According to r²SCAN, Mg3ZnO4 in P3m1 has a conventional cell volume of 94.59 Å³ and a number of formula units Z of 1. At the r2SCAN+rVV10 level, K4PdP2Br2 in Cmcm shows a unit cell volume of 1030 Å³, a number of formula units Z of 4 and a volume per atom of 28.61 Å³. According to SevenNet-l3i5+D3(BJ) (machine-learned potential), HfTeSe2S2 in P-1 has a unit cell volume of 288.2 Å³, a number of formula units Z of 2 and a volume per atom of 24.02 Å³. At the PET-OMat-S (machine-learned potential) level, LiMnF3 in R-3 shows a unit cell volume (hexagonal axes, Z = 6) of 351.6 Å³ and a volume per atom of 11.72 Å³. According to r2SCAN+rVV10, CdInAlSe4 in I-4 has a volume of the conventional unit cell (Z = 2) of 382.8 Å³. At the MACE-MPA-0 (machine-learned potential) level, xenotime YPO4 in I41/amd shows a cell volume V (24 atoms) of 297.0 Å³. At the r²SCAN level, YSc2AlInN5 in C2/m shows a unit cell volume (Z = 4) of 469.1 Å³. At the r2SCAN+U level, MnTi2O2(PO4)2 in P21/c shows a volume of the unit cell (Z = 2) of 354.3 Å³. According to MACE-MPA-0 (machine-learned potential), ordered In0.5Al0.5N in P3m1 has a volume of the unit cell (12 atoms) of 158.6 Å³. At the GGA-PBEsol level, YAl2Ga2 in I4/mmm shows a unit-cell volume of 194.5 Å³ and a number of atoms in the cell of 10. According to r2SCAN+rVV10, Sr2La3Ge3 in P63/mcm has a volume of the unit cell of 496.8 Å³ and a number of atoms in the cell of 16. According to r2SCAN+U, CdPuF5 in C2/c has a unit cell volume of 506.5 Å³ and a number of formula units Z of 4. According to r2SCAN+rVV10, Ta3MoS8 in Cm has a cell volume of 459.6 Å³ and a number of formula units Z of 2. According to GGA-PBEsol, CdHgSeTe in Pmm2 has a unit cell volume of 125.8 Å³ and a number of formula units Z of 1. According to LDA, Zr5C3Si2 in R-3m has a unit-cell volume (hexagonal axes) of 448.6 Å³ and a number of formula units Z of 3. At the GGA-PBEsol level, TiCo4Cu in F-43m shows a unit cell volume of 275.3 Å³, a number of atoms in the cell of 24 and a volume per atom of 11.47 Å³. At the r²SCAN level, CsRuHgAs in P4/nmm shows a unit cell volume of 228.6 Å³ and a number of formula units Z of 2. At the GGA-PBEsol level, InSnI3 in C2/m shows a unit cell volume of 779.2 Å³ and a number of formula units Z of 4. According to GGA-PBEsol, ZrTaAlC in Cm has a cell volume (24 atoms) of 369.3 Å³. According to optPBE-vdW, TiTa2W3 in Cmm2 has a unit cell volume of 203.7 Å³ and a number of atoms in the cell of 12. According to LDA, Y3ScBiTe3 in Amm2 has a unit cell volume (Z = 2) of 432.7 Å³ and a volume per atom of 27.04 Å³. According to SCAN+rVV10, Mg3CdTeS3 in R3m has a cell volume V (hexagonal axes) of 606.8 Å³ and a number of formula units Z of 3. At the revPBE+D3 level, ScSI in Pmmn (remark: it relaxed far from the starting structure) shows a unit cell volume (6 atoms) of 166.3 Å³ and a volume per atom of 27.71 Å³. According to MACE-MPA-0 (machine-learned potential), PbIn2O4 in Fd-3m has a unit cell volume of 897.7 Å³, a number of atoms in the cell of 56 and a volume per atom of 16.03 Å³.